Simulation summary

compound & theory & remark & result \\
\hline
Ca$_{3}$WO$_{6}$(10$\bar{1}$) deposited on CuInSe$_{2}$(110) & r2SCAN+rVV10 & - & work of separation per unit area 1.03 J m⁻²; shortest distance across the interface 1.95 Å; dipole-induced potential shift at the interface -0.934 eV \\
LaFeO$_{3}$(100) deposited on SrTiO$_{3}$(110) & r2SCAN+rVV10 & - & work of separation per unit area 2.90 J m⁻²; shortest distance across the interface 1.91 Å; dipole-induced potential shift at the interface 0.13 eV \\
Pa-3 RuS2(100) on Pm-3m KMgF3(100) & r2SCAN+rVV10 & - & work of separation per unit area 0.613 J m⁻²; shortest distance across the interface 2.65 Å; dipole-induced potential shift at the interface -0.184 eV \\
K$_{3}$Bi(0001) deposited on Sr$_{2}$Ge(100) & r2SCAN+rVV10 & - & work of separation per unit area 0.677 J m⁻²; shortest distance across the interface 3.36 Å; dipole-induced potential shift at the interface -0.744 eV \\
Nb(110) deposited on InSbS$_{3}$(001) & r2SCAN+rVV10 & this method failed a lab check: work of separation & work of separation per unit area 2.98 J m⁻² \\
ZrSi(010) deposited on Zr$_{3}$Si(100) & r2SCAN+rVV10 & - & work of separation per unit area 3.19 J m⁻²; shortest distance across the interface 2.40 Å; contact potential across the interface 0.98 eV \\
Ge(100) deposited on AlSb(100) & r2SCAN+rVV10 & - & work of separation per unit area 1.39 J m⁻²; shortest distance across the interface 2.43 Å; dipole-induced potential shift at the interface 0.0915 eV \\
cubic ZrO$_{2}$(110) deposited on Li$_{2}$ZrF$_{6}$(10$\bar{1}$0) & r2SCAN+rVV10 & - & work of separation per unit area 0.99 J m⁻²; shortest distance across the interface 1.88 Å; dipole-induced potential shift at the interface -0.14 eV \\